First-principles data

We ran DFT (PBEsol) on alpha-Sn (Fd-3m) and found that its constant-pressure heat capacity at room temperature is 24.24 J/(mol K) and its standard entropy at 298.15 K is 44.21 J/(mol K). Experiment gives it a heat capacity of 6.16 cal/(mol K) (α (grey tin)) and a standard entropy of 44.1 J/(mol K) (grey, 298 K).

When ZnBe2N2 (P-3m1, No. 164) is calculated with r2SCAN, harmonic, the ω_upper/ω_lower of the lowest phonon gap (r2SCAN, 1 if none) is 1, the zero-point energy (r2SCAN) is 92.5 meV per atom, the r2SCAN phonon entropy Sph(298 K) is 65.5 J/(mol K) and the Cv (r2SCAN, harmonic, T = 298 K) is 78.0 J/(mol K).